First-principles data

We ran r2SCAN on hexagonal Y$_{5}$MgAl$_{3}$ [P6$_{3}$/mcm] and found that its unit cell volume is 463.7 Å³ and its number of formula units Z is 2.